Compound; Symmetry; Case; Functional; Surface electron affinity [eV]; measured
Pb3SSe2(010); C2/c; 19.2 Å film; r²SCAN; 4.03; -
Cu2CdSiTe2S2; C2; (110) surface, ending in half a plane of Cd over Te, from the bulk band edges; r²SCAN; 3.68; -
SrAl2O(BO3)2; R-3c; (01-18) surface, ending in O over Al, from the bulk band edges; r²SCAN; 2.16; -
dibarium trisilicate(102); P21; top layer 2 Ba, then 2 O and 2 O, from the bulk band edges; HSE; -1.22; -
Ba2CN2Br2(010); C2/m; 9.2 Å film; HSEsol; 1.42; -
RbBrF6; R-3m; (11-20) surface, 3.9 Å film; GGA-PBEsol; 4.58; -
βII-lithium manganese orthosilicate(010); -; top layer Li2O2, then MnSiO, from the bulk band edges; HSE; 1.06; -
beta-cuprous iodide(10-10); P-3m1; top layer CuI, then CuI, from the bulk band edges; r2SCAN+rVV10; 3.30; CuI (F-43m): surface electron affinity = 3 eV
AgInAl4Te8(001); C2; top layer Te, then Al, Te, Te and InAl, from the bulk band edges; r2SCAN+rVV10; 4.35; -
WMoAl2N4; P3m1; (11-20) surface, 6.0 Å film; r²SCAN; 3.51; -
ZnAlAsSe(11-20); R3m; top layer ZnAlAsSe, then ZnAlAsSe, from the bulk band edges; HSE; 3.53; -
TlNO3-III; Pnma; (010) surface, ending in half a plane of Tl over O, N2O4, O, 2 Tl and O, from the bulk band edges; HSE; 2.35; -
calcium tungsten oxide(100); I41/amd; 3.7 Å film; HSE; 2.36; -
CaZnO2(001); Pnma; top layer O, then Zn, from the bulk band edges; r²SCAN; 4.38; -
SrTi(PO4)2(311); C2/c; top layer a half layer of O, then a half layer of O and O, from the bulk band edges; HSE; 4.53; -
Mg5CdO6(10-1); C2/m; top layer O, then Mg5CdO4, from the bulk band edges; HSE; 0.99; -
Cu3Mn2F12·12H2O(101); P-1; top layer FH2O, then O, from the bulk band edges; HSE; 4.61; -
CdSiAsP(110); I212121; top layer As, then CdSi, from the bulk band edges; r²SCAN; 3.85; -
Ge2O3F2(110); P-1; top layer O, then F (out of GeF), a half layer of F, Ge (out of GeF), Ge, O and O, from the bulk band edges; r²SCAN; 5.99; -
CuAl2Se3I(010); Cm; 3.9 Å film; rev-vdW-DF2; 3.70; -
ScAl7N8(001); Cm; top layer Al2N, then N, from the bulk band edges; r²SCAN; 1.81; -
Ba3Ti2O7(110); Fmm2; top layer a half layer of O, then BaO, a half layer of O and Ti, from the bulk band edges; r²SCAN; 2.70; -
Sc2Bi2Sb2Te9; Cm; sheet, 1 layer; rVV10; 4.38; -
RuIn3(100); P42/mnm; top layer a half layer of In, then RuIn2, from the bulk band edges; HSE; 3.58; -